{"formula": "Fe2CuAgO4", "sg": "P-6m2", "xc": "r²SCAN+U and HSE06", "ε_inf": 6.15, "ε_ion": 7.38, "refraction index": 2.48, "refractive index anisotropy (Δn)": 0.165, "below-gap reflectance": 0.181, "electronic polarizability [Å³ per formula unit]": 14.4}
{"formula": "NbTaMgO6", "sg": "P21212", "xc": "hybrid DFT (HSE06)", "ε_inf": 4.15, "refraction index": 2.04, "refractive index anisotropy (Δn)": 0.158, "below-gap reflectance": 0.116, "electronic polarizability [Å³ per formula unit]": 12.5}
{"formula": "monoclinic vanadium trioxide", "xc": "r²SCAN+U and HSE06", "ε_inf": 5.69, "ε_ion": 8.61, "refraction index": 2.39, "refractive index anisotropy (Δn)": 0.140, "below-gap reflectance": 0.168, "electronic polarizability [Å³ per formula unit]": 7.39}
{"formula": "spinel Sc2ZnS4", "xc": "DFT (r2SCAN)", "ε_inf": 6.79, "ε_ion": 8.59, "refraction index": 2.61, "refractive index anisotropy (Δn)": 0.000, "below-gap reflectance": 0.198, "electronic polarizability [Å³ per formula unit]": 22.7}
{"formula": "alpha-mercury(I) molybdate", "xc": "hybrid DFT (HSE06)", "ε_inf": 5.73, "refraction index": 2.39, "refractive index anisotropy (Δn)": 0.497, "below-gap reflectance": 0.169, "electronic polarizability [Å³ per formula unit]": 16.3}
{"formula": "Sr2GeSe4", "sg": "P21", "xc": "hybrid DFT (HSE06)", "ε_inf": 5.26, "refraction index": 2.29, "refractive index anisotropy (Δn)": 0.038, "below-gap reflectance": 0.154, "electronic polarizability [Å³ per formula unit]": 27.8}
{"formula": "Pd3Rb2S4", "sg": "Fmmm", "xc": "hybrid DFT (HSE06)", "ε_inf": 5.47, "refraction index": 2.34, "refractive index anisotropy (Δn)": 0.476, "below-gap reflectance": 0.161, "electronic polarizability [Å³ per formula unit]": 32.1}
{"formula": "Cu2La2CaO6", "sg": "I4/mmm", "xc": "hybrid DFT (HSE06)", "ε_inf": 4.83, "refraction index": 2.20, "refractive index anisotropy (Δn)": 0.130, "below-gap reflectance": 0.140, "electronic polarizability [Å³ per formula unit]": 18.8}